{"compound": "interface between TiN(001) and HfO2(001) (baddeleyite structure)", "method": "r²SCAN+rVV10", "remark": "this method failed a lab check: a work of adhesion's change between two substrates", "work of interfacial separation per unit area [J/m^2]": 1.07, "interfacial work of adhesion (bounded above by 2γ of the metal) [J/m^2]": 1.07, "wetting angle [deg]": 113}
{"compound": "C2/m NbTe2(20-1) on F-43m CdS(110)", "method": "r²SCAN+rVV10", "remark": "this method failed a lab check: work of separation", "interface separation energy [J/m^2]": 0.264}
{"compound": "tetragonal LaOCl(001)/TiO2(100) [P4_2/mnm] interface", "method": "r²SCAN+rVV10", "interface separation energy [J/m^2]": 0.188, "minimum distance across the interface d_min [Å]": 2.90, "interfacial dipole shift [eV]": -0.118}
{"compound": "Pm-3m KMgF3(100) on F-43m GaP(100)", "method": "r²SCAN+rVV10", "interface separation energy [J/m^2]": 0.664, "minimum distance across the interface d_min [Å]": 2.05, "interfacial dipole shift [eV]": -0.587}